| Crystal | Symmetry | Case | Theory | Result |
|---|---|---|---|---|
| KBaGeP₂ | No. 69 | gap: HSE06, wavelength: 589, thickness: 50 | r2SCAN with independent particles and HSE06's gap | high-frequency dielectric constant ε∞ in the independent-particle approximation 8.63 |
| K₄BaP₂Se | No. 140 | - | hybrid DFT (HSE06) | theoretical energy band gap 0.91 eV |
| KBi₂ScO₆ | No. 146 | - | r2SCAN, of the electrons alone, at long wavelengths | refraction index 2.236; birefringence magnitude 0.224 |
| ordered Sn₀.₅Ge₀.₅Bi₂Te₄ | No. 8 | two-dimensional crystal, 1 layer | PET-OMAD-S+D3(BJ) (machine-learned potential) | energy of cleavage 0.77 J/m2 |
| Cu5AuI6 | C222 | - | optB86b-vdW | total magnetic moment per atom 0.00 Bohr magnetons per atom |
| Ac₂O₂Se | No. 38 | - | DFT (PBE) | total magnetic moment per atom 0.00 Bohr magnetons per atom |
| Y₃Cu₂Au | No. 164 | - | PET-OMAD-S (machine-learned potential) | Hill-averaged shear modulus GH 32.78 GPa; polycrystalline Young's modulus (Hill) 86.38 GPa; maximum zone-centre vibrational frequency of the computational cell 149.0 cm-1; energy of mixing ΔE_mix (reference states: YCu and YAu, both in space group Pm-3m) 2.901 meV/atom; Voigt-Reuss-Hill Poisson ratio ν_VRH 0.317; polycrystalline longitudinal sound velocity 3.961 km s⁻¹ |
| WTiN | No. 31 | on the lattice of ZrTiN | DFT (PBEsol) | density of states within about 0.2 eV of the Fermi energy 0.673 states/eV per atom; Drude plasma energy ħω_p averaged over directions 3.631 eV; orientationally averaged ρλ figure of merit 13.40 10⁻¹⁶ Ω m² |